With PBEsol, we obtain for AuAgCl6 in R-3 a cell volume (hexagonal axes) of 566.5 Å³ and a number of formula units Z of 3.

With HSEsol, we obtain for kesterite ZnCu2GeS4 in I-4 a cell volume (Z = 2) of 291.8 Å³.

Calculations on CdMgBaBr6 in P-31c with r2SCAN+rVV10 yield a cell volume of 589.1 Å³ and a number of atoms in the cell of 18.

With PBEsol, we obtain for GaZn2AgS4 in Ama2 a cell volume of 646.2 Å³, a number of formula units Z of 4 and a volume per atom of 20.19 Å³.